First-principles data

Formula  Symmetry  Case  Theory  Remark  Result
trigonal GaAlAs2  P3m1, trigonal  V_Al⁰ (site 2 of 3), 36-atom host supercell, chemical potentials taken from the elemental phases  PET-OMat-S (machine-learned potential)  -  energy of formation 3.62 eV
C14 Laves phase BaMg2  -  -  DFT (r2SCAN)  -  a-axis plasma energy 3.5 eV; Drude plasma energy ħω_p in the c direction 1.9 eV
CuAlTe2(110)/GaSb(110) interface  -  -  r2SCAN+rVV10 with HSE06 band edges  this method missed its lab check  CBO (CuAlTe2 relative to GaSb) 0.80 eV
tetragonal La2Ni2Pd  P4/mbm, tetragonal  -  DFT (r2SCAN)  -  imaginary part of the dielectric constant due to interband transitions at 0.5 eV 85; imaginary part of the dielectric constant due to interband transitions at 0.75 eV 45; imaginary part of the dielectric constant due to interband transitions at 1 eV 34; imaginary part of the dielectric constant due to interband transitions at 1.25 eV 27; imaginary part of the dielectric constant due to interband transitions at 1.5 eV 25; imaginary part of the dielectric constant due to interband transitions at 2 eV 21
AlAs0.1875P0.8125/GaAs0.4375P0.5625 on GaP(001)  -  -  HSE06 + SOC  -  CBO (GaAs0.4375P0.5625 relative to AlAs0.1875P0.8125) 0.602 eV; VBO (AlAs0.1875P0.8125 relative to GaAs0.4375P0.5625) -0.779 eV; calculated band gap E_g of AlAs0.1875P0.8125 2.029 eV; calculated band gap E_g of GaAs0.4375P0.5625 1.851 eV
monoclinic TlVI3  C2/c, monoclinic  -  r2SCAN+U+rVV10  -  net magnetic moment μ 0.00 μB per atom
orthorhombic K2CaH3F  Immm, orthorhombic  biaxially strained by -0.5% in the (001) plane  PBEsol+D4  -  cell volume per atom 18.5 Å³ per atom
tetragonal BaAu4Al4  I4/m, tetragonal  -  DFT (r2SCAN)  -  σ_abs/V for a small spherical nanoparticle in water at λ = 400–700 nm 13 μm²/μm³; σ_abs/V for a small spherical nanoparticle in water at λ = 700–1350 nm 3.9 μm²/μm³
HgCd2Se3  Cc  In on Cd's site, site 4a at 0.5 0.08 0.5, in the growth that favours it most  r2SCAN+rVV10 with HSE06 band edges  -  formation energy E_f of the defect with charge +1 for a Fermi level at the top of the valence band -0.94 eV; formation energy E_f of the defect with charge 0 for a Fermi level at the top of the valence band -0.02 eV
monolayer h-BN on V(100)  -  -  r2SCAN+rVV10  -  W_ad (unrelaxed) 1.559 J m⁻²; interfacial separation d_int 2.194 Å; contact work function 3.815 eV; vacuum level change (sheet-covered minus bare surface) -0.371 eV
Sr3PtZn  P21/m  -  DFT (r2SCAN)  -  imaginary part of the dielectric constant due to interband transitions at 3 eV 6.8; imaginary part of the dielectric constant due to interband transitions at 5 eV 2.8
Zr2N2Po  P63/mmc  -  Boltzmann equation in r2SCAN  -  r2SCAN BTE coherent share of κ_lat at 300 K 0.60 %; ⟨Γ/ω⟩ (phonon BTE, r2SCAN, 300 K) 1.16 %